TiTa2V6 [I41/amd] by GGA-PBE → compression modulus 180 GPa
Li2TlBr2Cl [P-4m2] by r²SCAN → compression modulus 24 GPa